DFT results

r2SCAN with HSE06 band edges run on GaAlO3 (R32, No. 155), oxygen interstitial (O_i), at the chemical potential limit most favorable to the defect (remark: further charges may be stable) finished: E_form (EF at midgap) = 4.48 eV
hybrid DFT (HSE06) run on ZnSnSb0.75P1.25 (I-42d, No. 122), random solid solution finished: calculated Eg^SOC = 0.79 eV, calculated band gap bowing parameter = 1.72 eV, band gap bowing with SOC = 1.80 eV
r2SCAN with HSE06 band edges run on cubic ZnS, substitutional silicon impurity at the sulfur site (SiS) finished: number of unpaired electrons (q = +4) = 0.00, number of unpaired electrons (q = +3) = 1, number of unpaired electrons (q = +2) = 0.00, number of unpaired electrons (q = 0) = 2, number of unpaired electrons (q = -1) = 1, number of unpaired electrons (q = -2) = 0.00
hybrid DFT (HSE06) run on Cd3Se2S (Cc, No. 9), substitutional indium impurity at the cadmium site (InCd), position 4a, x/a = 0.0, y/b = 0.24, z/c = 0.51 finished: (0/+) charge transition level above the VBM = 1.67 eV, (0/+) charge transition level below the CBM = 0.02 eV